Simulation summary

Cs2LiInCl6 (Fm-3m), on the lattice of Cs2LiFeCl6
functional: GW (G0W0 from r2SCAN)
theoretical smallest valence-to-conduction band gap at the same k-point: 5.678 eV

Rh2In9 (P21/c, No. 14)
functional: r2SCAN
V_zz(Rh): -1.36 ×10²¹ V/m²
η of the EFG at Rh: 0.97

Ti2ZrNi4Sb4 (I-42m, No. 121)
functional: HSE06
theoretical band-gap energy: 0.96 eV

eveite Mn2(AsO4)(OH)
functional: HSE06
theoretical band-gap energy: 3.16 eV

monoclinic Mo8O23 (P2/c, No. 13)
functional: r2SCAN+U
volumetric mass density: 4.25 g/cm^3
signed distance to the hull of all other phases (positive above): 1 meV/atom

Na2InGaH4 (Amm2), +0.8% uniaxial strain along [001]
functional: PBEsol
lowest optical phonon frequency at Γ (imaginary shown as negative): -32.47 1/cm

Na6MnS4 (P63mc, No. 186)
functional: r2SCAN
total magnetic moment per atom: 0.00 μB/atom

IrSF (P3m1, No. 156)
functional: HSE06 with spin–orbit coupling
intrinsic S at T = 900 K (DOS scattering model): 639 μV K⁻¹

MgHfF6 (Fm-3m, No. 225)
functional: r2SCAN
dE_g/dP: 32.4 meV/GPa
theoretical volumetric deformation potential of the energy gap: -2.69 eV
theoretical change in the smallest direct energy gap per unit volumetric strain: -2.69 eV
bulk modulus (K): 82.9 GPa

FeGa2Se4 (I-4), (001) surface, ending in half a plane of Ga over 2 Se, from the bulk band edges
functional: HSE06
conduction band minimum below the vacuum level: 3.77 eV

C17H18N2OS (P-1, No. 2)
functional: r2SCAN+rVV10
electron band mass: 6.00 m0

Fr2AuOH (P21/m, No. 11)
functional: HSE06
theoretical lowest direct bandgap: 3.09 eV
theoretical E_gap with SO coupling: 2.67 eV
theoretical E_g^dir (with SOC): 3.01 eV

SnSbF5 (Cc, No. 9)
functional: HSE06
optical permittivity ε_opt: 2.96
refractive index (RI): 1.72
double refraction: 0.117
sub-bandgap reflectance: 0.070
electronic polarizability: 11.2 Å³ per formula unit

RuIr5 (Cmmm, No. 65), (001) in-plane biaxial strain of +3%
functional: HSE06
average volume per atom: 14.4 Å³/atom

PdPtCu2 (P4/mmm, No. 123)
functional: r2SCAN
absorptive part ε_2 of the interband dielectric function averaged from 800 to 2500 nm: 27

Nd4Re2O11 (P42/n, No. 86)
functional: r2SCAN
remark: 4f levels left out
E_hull: 0.0 meV/atom
volumetric mass density: 8.22 g/cm^3
formation enthalpy with spin-orbit coupling: -2.941 eV/atom
expt.: density = 8.29 g/cm³ (X-ray density)

CuO (P42/mmc, No. 131)
functional: PBEsol
E_f: -0.61 eV/atom
expt.: CuO (tenorite, C2/c): formation enthalpy = -165.3 kJ/mol, or -0.8566 eV/atom (298 K)

MgCd4Te5 (R3m)
functional: r2SCAN+rVV10
ratio of bulk modulus to shear modulus: 3.08
speed of sound (longitudinal): 3.33 km s⁻¹
transverse sound velocity: 1.58 km s⁻¹
Debye velocity: 1.78 km s⁻¹
θ_D: 163 K
minimum lattice contribution to the thermal conductivity: 0.34 W m-1 K-1

LuVxMn1−xO3 (x = 0.75) (Pnma, No. 62), random substitutional alloy
functional: r2SCAN+U
ΔH_mix: 5.6 meV/atom
regular-solution interaction parameter: 0.150 eV per shared site
net spin moment m_s: 0.50 μB/atom
volumetric mass density: 8.30 g/cm^3
excess volume relative to Vegard's law: 0.3 %

La3As2Bi (P-3m1, No. 164)
functional: r2SCAN
cell parameter a: 4.477 Å
lattice parameter c: 11.06 Å
volumetric mass density: 6.706 g/cm^3
average nearest-neighbor distance ⟨d_NN⟩: 3.146 Å

ordered PbZr0.5Ti0.5O3 (I4mm, No. 107), Zr(3d5/2) photoemission peak
functional: HSE06
binding energy relative to the valence band maximum: 178.29 eV

AlB2-type ZrB2 (P6/mmm, No. 191)
functional: r2SCAN
shear modulus: 238 GPa
Young's modulus E: 538 GPa
expt.: shear modulus = 220 GPa (ceramic, >95% dense), Young's modulus = 489 GPa

K2HgPt(CN)6·2H2O (P21/c, No. 14)
functional: r2SCAN+rVV10 shifted to the HSE06 gap
refractive index n_b at 589 nm: 1.70
refractive index at 589 nm nearly normal to the ab plane: 1.75
refractive index at 589 nm for light polarized at 7° to a: 1.87

MgAu5Ga (P4/mmm, No. 123)
functional: r2SCAN
minimum Au–Ga interatomic distance: 2.62 Å
nearest-neighbour Au–Au distance: 2.91 Å
minimum Mg–Au interatomic distance: 2.91 Å

cubic Y2O3, complex formed by a fluorine-for-oxygen substitution and an yttrium monovacancy
functional: HSE06
defect magnetic moment μ in the q = -2 state: 0 μB

LuScAl2O6 (Pmc21)
functional: AFQMC on the volume (with the RPA's size correction)
equilibrium volume V_0 from auxiliary-field QMC: 9.69 Å³/atom
relative AFQMC correction to the equilibrium volume: 0.8 %
AFQMC bulk modulus: 218 GPa

ordered MoTe0.5SeS0.5 (P3m1, No. 156), (0001) face, terminated by Se over Mo, Se and Te and, on the other side, terminated by Se over Mo, Se and S
functional: r2SCAN+rVV10
mean E_surf: 0.20 J/m²
work of cleavage: 24.6 meV Å⁻²
azimuthally averaged mean surface stress (tensile > 0): 0.1 N/m

C2H6F3NOSi (P21/c)
functional: r2SCAN+rVV10
E_hull: 318 meV/atom
cohesive energy: 4.31 eV/atom
volumetric mass density: 1.80 g/cm^3

FeNi3(100)/δ-NbN(100) junction
functional: r2SCAN+rVV10
ideal work of separation: 2.90 J/m²
shortest interfacial contact distance: 2.08 Å
ΔΦ (FeNi3 relative to NbN): 1.89 eV

a-Al28.57Mg14.29O57.14, interstitial carbon, averaged over sites
functional: r2SCAN
remark: the same calculation in HSE06 failed its lab check; a learned potential made the glass
ε(3+/2+) − E_v: 0.02 eV
ε(2+/+) − E_v: 2.53 eV
ε(+/0) − E_v: 2.29 eV
ε(0/-) − E_v: 2.52 eV
ε(-/2-) − E_v: 3.50 eV
ε(2-/3-) − E_v: 3.22 eV

Ca4AuSn3 (P4/mmm, No. 123), (110) face, terminated by Ca4AuSn3 over Ca4AuSn3
functional: r2SCAN
surface formation energy: 0.59 J/m²

Sr3Mg2Cu2As4 (P-3m1, No. 164)
functional: r2SCAN
Sr c-axis RMS displacement at 298 K: 0.091 Å
√⟨u_⊥c²⟩ of Sr at 298 K: 0.093 Å
Mg c-axis RMS displacement at 298 K: 0.094 Å
√⟨u_⊥c²⟩ of Mg at 298 K: 0.095 Å
Cu c-axis RMS displacement at 298 K: 0.104 Å
√⟨u_⊥c²⟩ of Cu at 298 K: 0.099 Å